DFT results

DFT-r2SCAN predicts that antifluorite Na2O has an electrons per atom (filled shells, O 2p) of 5.4 and a band centre from the valence band top (filled shells, O 2p) of -0.42 eV.
DFT-r2SCAN predicts that Sc2ZrNiIr2Al3 in Amm2 has a states at Fermi level with spin-orbit coupling of 0.60 per eV per atom and a cohesive energy with spin-orbit coupling of 5.52 eV/atom.
DFT-r2SCAN predicts that CuLa in #221 has a permittivity at 633 nm (ε1) of -1.7 and a permittivity at 633 nm (ε2) of 15.
r²SCAN+rVV10 with HSE06 band edges gives the SiC(110) (F-43m)/orthorhombic BaTiO3(100) interface a valence offset (film less substrate) of 2.58 eV and a conduction offset (film less substrate) of 1.29 eV.
DFT-r2SCAN predicts that CuRh5V4 in #123 has a field gradient Vzz (Cu) of 0.54 ×10²¹ V/m², a field gradient's asymmetry (Cu) of 0.01, a quadrupole coupling size (Cu) of 2.88 MHz and a highest NQR line (Cu) of 1.44 MHz.
r²SCAN with HSE06 band edges predicts that Li replacing Sr in ordered Sr0.5Ca0.5F2 in #166 (remark: further charges may be stable) has a unpaired electrons (charge 0) of 1 and a unpaired electrons (charge -1) of 0.00.
DFT-r2SCAN gives the largely disordered NiY/amorphous Al2O3 interface, with 2 interfacial O atoms per nm² (remark: a learned potential made the glass; this method failed its lab check) an effective work function of 3.195 eV.
DFT-r2SCAN gives tetragonal Ni2BaP4 a mean Bader charge (Ba) of 1.37 e, a mean Bader charge (Ni) of 0.04 e and a mean Bader charge (P) of -0.37 e.
r²SCAN+rVV10 with HSE06 band edges predicts that the trigonal CaO2H2(0001)/monoclinic V2O5(001) interface has a valence offset (film less substrate) of 1.65 eV and a conduction offset (film less substrate) of 4.96 eV.
DFT-r2SCAN predicts that a neutral Sc vacancy defect in Ti4ScBa5O15 in #8 (in the scandium-rich limit) has a formation energy of 11.3 eV.
r²SCAN+U+rVV10 predicts that Sr2CuO2I2 in I4/mmm has an energy above hull of 0.0 meV/atom, a density of 5.43 g/cm³ and a formation energy with spin-orbit coupling of -2.014 eV/atom.
r²SCAN+rVV10 gives NpLiCsS3 in #63 a distance to the next valence band of its spin of 0.03 eV.
r²SCAN+SOC predicts that Sn2MnSr3O9 in #164 has a magnetic anisotropy constant of 0.011 MJ/m³ and a magnetic anisotropy energy of 0.013 meV per magnetic atom.
DFT-r2SCAN gives AlMn2Ge2 in #129 (remark: the magnetic order is undecided) a net magnetic moment of 0.1 μB per atom.
DFT-PBEsol predicts that Au2V in #63 (uniaxial [100] strain of -4.5%) has a density of states within about 0.4 eV of the Fermi level of 0.916 states/eV per atom, a largest spin moment on one atom of 1.792 μB, an energy relative to the unstrained cell of 22.15 meV/atom and a uniaxial stress, positive in tension of -11.74 GPa.
DFT-r2SCAN gives Zn2MgF6 in #136 a vibrational free energy (50 K) of 52 meV/atom, a vibrational free energy (100 K) of 50 meV/atom, a vibrational free energy (200 K) of 39 meV/atom, a vibrational free energy (298 K) of 20 meV/atom, a vibrational free energy (600 K) of -78 meV/atom and a vibrational free energy (1000 K) of -266 meV/atom.
DFT-r2SCAN gives Nb3Zn2N in P4132 an electrons per atom (filled shells, Nb 4d) of 4.3, a band centre from the Fermi level (filled shells, Nb 4d) of -2.42 eV, an electrons per atom (filled shells, Zn 3d) of 9.9, a band centre from the Fermi level (filled shells, Zn 3d) of -7.31 eV, an electrons per atom (filled shells, N 2p) of 4.0 and a band centre from the Fermi level (filled shells, N 2p) of -5.51 eV.
DFT-HSE06 predicts that Sn3PtS7Se in #160 has a theoretical band gap of 1.6 eV.
r²SCAN+rVV10 gives Nd3MnBi5 in P63/mcm a nearest neighbours (Mn–Bi) of 2.95 Å, a nearest neighbours (Bi–Bi) of 3.22 Å and a nearest neighbours (Nd–Bi) of 3.22 Å.
DFT-r2SCAN predicts that TiV2Si in Ama2 has a density of 5.35 g/cm³, an energy above competing phases of 80 meV/atom, a cohesive energy of 5.13 eV/atom and a states at Fermi level of 0.97 per eV per atom.
r²SCAN+rVV10 predicts that cubic ScPtSb(110) covered by cubic K2SiF6(110) has a work of separation of 0.379 J/m², a shortest distance across of 2.21 Å and an interface dipole of -0.873 eV.
r²SCAN+rVV10 shifted to the HSE06 gap predicts that NaAgHgBr4 in Imma has a theoretical onset above band gap of 0.41 eV, an onset of direct absorption at 10 per μm of 2.99 eV, a direct absorption at 589 nm of 0.15 per μm and an efficiency of an ideal solar cell 0.5 μm thick by direct absorption of 13.6 %.
r²SCAN+U gives AgFeF5 in C2/c a field gradient Vzz (Ag) of -12.8 ×10²¹ V/m², a field gradient's asymmetry (Ag) of 0.10, a field gradient Vzz (Fe) of 2.82 ×10²¹ V/m² and a field gradient's asymmetry (Fe) of 0.46.
r²SCAN+rVV10 gives amorphous As48Te52 (remark: a learned potential made the glass; this method failed its lab check; its conductivities tend to be low) a Allen-Feldman thermal conductivity (600 K) of 0.133 W/(m K).
r²SCAN+U gives UIn2NaBr6 in #146 a site moments (U) of 2.78 μB.
DFT-r2SCAN gives Mn2MoGeN in #127 a shear modulus of 72.4 GPa, a Young's modulus of 187 GPa, a Poisson ratio of 0.29, a density of 7.80 g/cm³, a hydrostatic bulk modulus of 143 GPa and a universal anisotropy index of 0.34.
GW (G0W0 from r²SCAN) predicts that the ordered In0.5Al0.5As (11-20) surface in #156 (4.1-Å-thick slab) has a theoretical smallest direct gap of 3.382 eV.
DFT-r2SCAN predicts that ZnAg2Ba4 in #139 has a width of hyperbolic range of 0.00 eV and a mean interband ε2 from 800 to 2500 nm of 21.
r²SCAN+rVV10 predicts that TaHS2 in R3m has an electron mass (in the ab plane) of 0.67 m_e and an electron mass (along c) of 0.80 m_e.
DFT-r2SCAN predicts that V3S4 in #176 (remark: In frozen waves, with the same functional and other k-points, the mode nearest to the one at 99 cm⁻¹ lies at 85, so that frequency is doubtful) has a percent change of axes for 1 percent of volume (a) of 0.36 and a percent change of axes for 1 percent of volume (c) of 0.28.
DFT-HSE06 predicts that PdCuSr2O5 in #36 has a theoretical band gap of 1.4 eV.
DFT-r2SCAN gives Al2Au4Ag3 in #12 a resistivity times mean free path along worst axis of 17.3 ×10⁻¹⁶ Ω m².